Calculated properties

compound; space group; case; method; remark; result
TiO2(B); C2/m; F on O's site, site 4i at 0.13 0 0.5; r2SCAN with HSE06 band edges; further charges may be stable; "zero phonon line (hole capture at charge 0) 3.85 eV; relaxation energy (hole capture at charge 0) 0.71 eV; mean phonon energy (hole capture at charge 0) 93 meV; lower bound on the Huang Rhys factor (hole capture at charge 0) 7.7; classical barrier to nonradiative capture (hole capture at charge 0) 3.45 eV; emission peak if radiative (hole capture at charge 0) 3.13 eV"
alpha-Si3N4; -; Ba_Si defect, site 6c at 0.08 0.51 0; r2SCAN with HSE06 band edges; further charges may be stable; "zero phonon line (electron capture at charge -1) 2.94 eV; relaxation energy (electron capture at charge -1) 0.91 eV; mean phonon energy (electron capture at charge -1) 90 meV; lower bound on the Huang Rhys factor (electron capture at charge -1) 10.2; classical barrier to nonradiative capture (electron capture at charge -1) 1.12 eV; emission peak if radiative (electron capture at charge -1) 2.02 eV"
alpha-AlF3; R-3c; interstitial H; HSE06; -; "zero phonon line (hole capture at charge 0) 6.86 eV; relaxation energy (hole capture at charge 0) 5.22 eV; emission peak if radiative (hole capture at charge 0) 1.65 eV; emission width at 300 K (hole capture at charge 0) 1.29 eV"
tetragonal Al2TeSe2; I4_1md, tetragonal; V_Te defect; r2SCAN+rVV10 with HSE06 band edges; further charges may be stable; "zero phonon line (hole capture at charge -1) 2.41 eV; relaxation energy (hole capture at charge -1) 0.53 eV; mean phonon energy (hole capture at charge -1) 24 meV; lower bound on the Huang Rhys factor (hole capture at charge -1) 21.7; classical barrier to nonradiative capture (hole capture at charge -1) 1.68 eV; emission peak if radiative (hole capture at charge -1) 1.89 eV"
monoclinic Hf2TeS6; C2/m, monoclinic; V_Te defect; r2SCAN+rVV10 with HSE06 band edges; -; "zero phonon line (electron capture at charge -3) 1.22 eV; relaxation energy (electron capture at charge -3) 0.48 eV; mean phonon energy (electron capture at charge -3) 23 meV; lower bound on the Huang Rhys factor (electron capture at charge -3) 20.6; classical barrier to nonradiative capture (electron capture at charge -3) 0.29 eV; emission peak if radiative (electron capture at charge -3) 0.74 eV"
monoclinic KS2O3; Cc, monoclinic; H_i defect; r2SCAN with HSE06 band edges; -; "zero phonon line (hole capture at charge -1) 2.61 eV; relaxation energy (hole capture at charge -1) 0.78 eV; mean phonon energy (hole capture at charge -1) 61 meV; lower bound on the Huang Rhys factor (hole capture at charge -1) 12.8; classical barrier to nonradiative capture (hole capture at charge -1) 1.07 eV; emission peak if radiative (hole capture at charge -1) 1.83 eV"
B-Ta2O5; C2/c; Y on Ta's site; HSE06; further charges may be stable; "zero phonon line (electron capture at charge -1) 3.51 eV; relaxation energy (electron capture at charge -1) 1.68 eV; mean phonon energy (electron capture at charge -1) 52 meV; lower bound on the Huang Rhys factor (electron capture at charge -1) 32.4; classical barrier to nonradiative capture (electron capture at charge -1) 0.50 eV; emission peak if radiative (electron capture at charge -1) 1.83 eV"
perovskite BaZrS3; -; vanadium substitutional on Zr; r2SCAN+rVV10 with HSE06 band edges; -; "zero phonon line (electron capture at charge +1) 0.95 eV; relaxation energy (electron capture at charge +1) 0.57 eV; mean phonon energy (electron capture at charge +1) 32 meV; lower bound on the Huang Rhys factor (electron capture at charge +1) 17.9; classical barrier to nonradiative capture (electron capture at charge +1) 0.06 eV"
gamma-Sr2GeSe4; -; Al_Ge defect; r2SCAN+rVV10 with HSE06 band edges; -; "zero phonon line (electron capture at charge 0) 2.02 eV; relaxation energy (electron capture at charge 0) 0.74 eV; mean phonon energy (electron capture at charge 0) 19 meV; lower bound on the Huang Rhys factor (electron capture at charge 0) 38.1; classical barrier to nonradiative capture (electron capture at charge 0) 0.56 eV; emission peak if radiative (electron capture at charge 0) 1.29 eV"
cubic Rb2PtCl6; Fm-3m, cubic; Pt_i defect; r2SCAN+rVV10 with HSE06 band edges; further charges may be stable; "zero phonon line (electron capture at charge +2) 1.71 eV; relaxation energy (electron capture at charge +2) 0.41 eV; mean phonon energy (electron capture at charge +2) 36 meV; lower bound on the Huang Rhys factor (electron capture at charge +2) 11.5; classical barrier to nonradiative capture (electron capture at charge +2) 1.03 eV; emission peak if radiative (electron capture at charge +2) 1.30 eV"
orthorhombic FeSe2; -; P_Se defect; r2SCAN with HSE06 band edges; further charges may be stable; "zero phonon line (electron capture at charge 0) 0.86 eV; relaxation energy (electron capture at charge 0) 0.30 eV; mean phonon energy (electron capture at charge 0) 31 meV; lower bound on the Huang Rhys factor (electron capture at charge 0) 9.6; classical barrier to nonradiative capture (electron capture at charge 0) 0.27 eV; emission peak if radiative (electron capture at charge 0) 0.56 eV"
kotoite-type Mg3(BO3)2; -; Ge_B defect; r2SCAN with HSE06 band edges; -; "zero phonon line (hole capture at charge -1) 4.52 eV; relaxation energy (hole capture at charge -1) 1.65 eV; mean phonon energy (hole capture at charge -1) 97 meV; lower bound on the Huang Rhys factor (hole capture at charge -1) 17.0; classical barrier to nonradiative capture (hole capture at charge -1) 1.25 eV; emission peak if radiative (hole capture at charge -1) 2.87 eV"
fergusonite LuTaO4; C2/c, monoclinic; vanadium substitutional on Ta; r2SCAN with HSE06 band edges; further charges may be stable; "zero phonon line (hole capture at charge -1) 3.42 eV; relaxation energy (hole capture at charge -1) 0.98 eV; mean phonon energy (hole capture at charge -1) 73 meV; lower bound on the Huang Rhys factor (hole capture at charge -1) 13.5; classical barrier to nonradiative capture (hole capture at charge -1) 1.52 eV; emission peak if radiative (hole capture at charge -1) 2.44 eV"
rhombohedral KErO2; R-3m, rhombohedral; O_i defect; r2SCAN with HSE06 band edges; -; "zero phonon line (hole capture at charge -1) 3.23 eV; relaxation energy (hole capture at charge -1) 2.58 eV"
4H-SiC; P63mc; Si on C's site, site 2a at 0 0 0.19; HSE06; -; "zero phonon line (electron capture at charge +1) 2.81 eV; relaxation energy (electron capture at charge +1) 0.37 eV; mean phonon energy (electron capture at charge +1) 87 meV; lower bound on the Huang Rhys factor (electron capture at charge +1) 4.3; classical barrier to nonradiative capture (electron capture at charge +1) 4.02 eV; emission peak if radiative (electron capture at charge +1) 2.44 eV"
LaPdSbO6; P312; W on Sb's site; r2SCAN with HSE06 band edges; -; "zero phonon line (hole capture at charge 0) 2.54 eV; relaxation energy (hole capture at charge 0) 1.23 eV; mean phonon energy (hole capture at charge 0) 46 meV; lower bound on the Huang Rhys factor (hole capture at charge 0) 26.9; classical barrier to nonradiative capture (hole capture at charge 0) 0.35 eV; emission peak if radiative (hole capture at charge 0) 1.31 eV"